{"compound": "Rb2AlHF4", "space_group": "P4/mmm", "method": "AFQMC on cohesion (with the RPA's size correction)", "cohesive energy by AFQMC [eV per atom]": 4.23, "share of the cohesive energy that comes from correlation [%]": 26}
{"compound": "CuKF₄", "space_group": "#12", "method": "AFQMC on cohesion (with the RPA's size correction)", "cohesive energy by AFQMC [eV per atom]": 3.26, "share of the cohesive energy that comes from correlation [%]": 36}
{"compound": "BeCaO₂", "space_group": "#152", "method": "AFQMC on cohesion (with the RPA's size correction)", "cohesive energy by AFQMC [eV per atom]": 5.80, "share of the cohesive energy that comes from correlation [%]": 28}